First-principles data

According to r²SCAN, Ba1 F1 Sc1 Se2 in P4/mmm, no. 123 has a mean Bader basin volume (Ba) of 26.8 Å³, a mean Bader basin volume (Sc) of 10.0 Å³, a mean Bader basin volume (Se) of 33.9 Å³ and a mean Bader basin volume (F) of 15.0 Å³.
At the r²SCAN level, Cu2 Ge1 Hg1 S1 Se1 Te2 in Cm, no. 8 shows a density of states within about 0.2 eV of the Fermi level of 0.062 states/eV per atom.
At the r2SCAN+U+rVV10 level, Fe1 I6 Zr1 in P-31m, no. 162 shows a field gradient Vzz (Fe) of -18.4 ×10²¹ V/m², a field gradient's asymmetry (Fe) of 0.00, a field gradient Vzz (Zr) of -0.35 ×10²¹ V/m², a field gradient's asymmetry (Zr) of 0.01, a quadrupole coupling size (Zr) of 1.49 MHz and a highest NQR line (Zr) of 0.446 MHz.
According to PET-MAD-S 1.6+D3(BJ) (machine-learned potential), Ca1 Rb2 Se4 Th1 in P2/m, no. 10 has a bulk modulus of 36 GPa.
According to r²SCAN, Ca1 Mg5 in P-62m, no. 189 has a shear modulus of 13 GPa and a Young's modulus of 35 GPa.
According to r²SCAN, Cu1 S3 Sn1 Y1 in Cmcm, no. 63 has a calculated least direct gap of 1.84 eV and a calculated band gap with spin-orbit coupling of 1.45 eV.
At the r²SCAN level, L12 ScRh₃ shows an interband ε2 (3 eV) of 14 and an interband ε2 (5 eV) of 9.1.
At the r²SCAN level, Ag1 Ga2 Pt2 in P4/mbm, no. 127 shows an electrons per atom (filled shells, Pt 5d) of 9.0, a band centre from the Fermi level (filled shells, Pt 5d) of -4.16 eV, an electrons per atom (filled shells, Ag 4d) of 9.8, a band centre from the Fermi level (filled shells, Ag 4d) of -5.00 eV, an electrons per atom (filled shells, Ga 4s) of 1.1 and a band centre from the Fermi level (filled shells, Ga 4s) of -7.96 eV.